BaCaAu4Bi2 (R-3m) / r²SCAN+rVV10 / electrons per atom (filled shells, Bi 6p) 3.8 / band centre from the Fermi level (filled shells, Bi 6p) -3.15 eV